Calculated properties

According to PBE+U, Na5Ni9O16 (P2/m) has a total spin moment per formula unit of 5.01 μB.
At the r2SCAN level, layered perovskite lanthanum dititanate (P21) shows a total spin moment per formula unit of 0.00 μB.